Simulation summary

## BaIn2Po4 in I-4, No. 82
r2SCAN+rVV10 results
net magnetic moment: 0.00 μB/formula unit

## B2 YRh
rVV10 results
net magnetic moment: 0.00 μB/formula unit

## LiOsO2F2 in P21212, No. 18
r2SCAN results
net magnetic moment: 0.00 μB/formula unit

## CrZrSe3F in P21/m
r2SCAN+rVV10 results
remark: the magnetic order is undecided
net magnetic moment: 3.0 μB/formula unit

## samarium nickel phosphide SmNi2P2 in I4/mmm, No. 139
r2SCAN results
remark: 4f moments left out
net magnetic moment: 0.00 μB/formula unit

## cobalt manganese germanide Co2MnGe in Fm-3m, No. 225
optB86b-vdW results
net magnetic moment: 5.0 μB/formula unit

## manganese thallium fluoride MnTlF5 in Pnma, No. 62
PBE+U results
net magnetic moment: 0.00 μB/formula unit

## cesium silver gold carbide Cs2AgAuC4 in I4/mmm, No. 139
HSE06 results
net magnetic moment: 0.00 μB/formula unit

## BeGaSiP3 in P31
r2SCAN+rVV10 results
net magnetic moment: 0.00 μB/formula unit

## calcium iridium boride CaIr2B2 in Fddd, No. 70
r2SCAN results
net magnetic moment: 0.00 μB/formula unit

## molybdenum bismuth oxide MoBiO4 in Pnc2, No. 30
r2SCAN results
remark: other calculations of this phase find no net moment
net magnetic moment: 1.00 μB/formula unit

## α-NiS in P63/mmc
vdW-DF2 results
remark: in its own antiferromagnetic order
net magnetic moment: 0.00 μB/formula unit

## InMoO4 in P21/c
r2SCAN+U results
net magnetic moment: 1.00 μB/formula unit

## Cs-Au compound Cs35Au36 in P-6m2, No. 187
r2SCAN results
net magnetic moment: 0.00 μB/formula unit

## sodium scandium sulfide NaSc2S3 in P-3m1, No. 164
r2SCAN+rVV10 results
net magnetic moment: 0.00 μB/formula unit

## Mo-Au compound MoAu5 in P-62m, No. 189
PBEsol results
remark: another spin order may be lower
net magnetic moment: 0.83 μB/formula unit

## NaCl-type UAs
PBEsol results
remark: another spin order may be lower
net magnetic moment: 2.13 μB/formula unit

## rubidium sodium tin oxide RbNa3SnO3 in R-3, No. 148
r2SCAN results
net magnetic moment: 0.00 μB/formula unit

## Mn-Ag-Ga compound MnAgGa2 in P4/mmm, No. 123
MS-B86bl results
remark: other calculations of this phase find no net moment
net magnetic moment: 2.36 μB/formula unit

## β-V2O5 in P21/m, No. 11
r2SCAN+rVV10 results
net magnetic moment: 0.00 μB/formula unit

## Co-Pt-Al compound CoPtAl2 in P21, No. 4
PBEsol results
remark: another spin order may be lower
net magnetic moment: 0.57 μB/formula unit

## NaLi8NSe3 in Pm-3m, No. 221
r2SCAN results
net magnetic moment: 0.00 μB/formula unit

## LaCu2Zn9 in I41/amd
r2SCAN results
net magnetic moment: 0.00 μB/formula unit

## titanium oxide Ti2O in Pnnm, No. 58
r2SCAN results
net magnetic moment: 0.00 μB/formula unit

## CaGeF6 in Pna21, No. 33
r2SCAN results
net magnetic moment: 0.00 μB/formula unit

## Li2HgSiO4 in I-42m, No. 121
r2SCAN results
net magnetic moment: 0.00 μB/formula unit

## Na11Lu5C2P2 in P-3m1, No. 164
r2SCAN results
net magnetic moment: 0.00 μB/formula unit

## nickel zinc boride Ni2ZnB in C2/m, No. 12
r2SCAN results
net magnetic moment: 0.00 μB/formula unit

## bismuth titanium aluminum oxide BiTiAl2O6 in R3, No. 146
PBEsol results
remark: another spin order may be lower
net magnetic moment: 1.0 μB/formula unit

## BaAu2SiS4 in C2221, No. 20
HSEsol results
net magnetic moment: 0.00 μB/formula unit

## erbium bismuth telluride Er2BiTe in R-3m, No. 166
AM05+U results
remark: another spin order may be lower
net magnetic moment: 5.48 μB/formula unit

## barium iron fluoride BaFeF4 in Cmc21, No. 36
RPBE results
remark: other calculations of this phase find no net moment
net magnetic moment: 4.00 μB/formula unit